r²SCAN predicts that CdVO3Cl (Pnma) has a highest polar longitudinal frequency of 1055 cm-1.

r2SCAN+U and HSE06 gives FeB2O4 (P-1) a highest polar longitudinal frequency of 1246 cm-1.

r²SCAN gives BaDy2O4 (Pnma) a highest polar longitudinal frequency of 580 cm-1.

r²SCAN gives zinc iodate (Zn(IO3)2) (P21) a highest polar longitudinal frequency of 824 cm-1.

r2SCAN and r2SCAN+rVV10 gives α-caesium tetraiodocadmate (P21/m) a highest polar longitudinal frequency of 168 cm-1.

r²SCAN predicts that spinel germanium(IV) nitride has a highest polar longitudinal frequency of 815 cm-1.

r2SCAN+U and HSE06 predicts that La2MgFeO6 (C2/m) has a highest polar longitudinal frequency of 719 cm-1.

r²SCAN predicts that InAsO4·H2O (P-1) has a highest polar longitudinal frequency of 3435 cm-1.

r²SCAN predicts that cryolite-type Na3ScCl6 has a highest polar longitudinal frequency of 360 cm-1.

r2SCAN+U and HSE06 gives CaCoP2O7 (P-1) a highest polar longitudinal frequency of 1242 cm-1.

PBEsol+U gives copper(II) oxide (CuO) (P42/mmc) a highest polar longitudinal frequency of 608 cm-1.

r2SCAN+U and HSE06 predicts that SnV2O6 (C2/m) has a highest polar longitudinal frequency of 933 cm-1.

r²SCAN gives cubic mercury(II) fluoride a highest polar longitudinal frequency of 339 cm-1.

r2SCAN and r2SCAN+rVV10 predicts that rock-salt CaTe (Fm-3m) has a highest polar longitudinal frequency of 224 cm-1.

r²SCAN gives GeRuSe (Pmn21) a highest polar longitudinal frequency of 316 cm-1.

r²SCAN predicts that YZnPO (R-3m) has a highest polar longitudinal frequency of 578 cm-1.

r²SCAN gives CaPdF6 (R-3) a highest polar longitudinal frequency of 662 cm-1.

r2SCAN and r2SCAN+rVV10 predicts that Ca6TeSe5 (C2/m) has a highest polar longitudinal frequency of 264 cm-1.

r2SCAN+U and HSE06 gives ZnMn2F6 (P42/mnm) a highest polar longitudinal frequency of 501 cm-1.

r²SCAN predicts that Cs2UO4 (I4/mmm) has a highest polar longitudinal frequency of 757 cm-1.

r²SCAN predicts that LaSe2F (P-1) has a highest polar longitudinal frequency of 357 cm-1.

r2SCAN+U and HSE06 gives CoInGa2O6 (C2/c) a highest polar longitudinal frequency of 768 cm-1.

r²SCAN gives ZnHfN2 (I-42d) a highest polar longitudinal frequency of 749 cm-1.

r²SCAN predicts that Sr2ScInS5 (Cmc21) has a highest polar longitudinal frequency of 378 cm-1.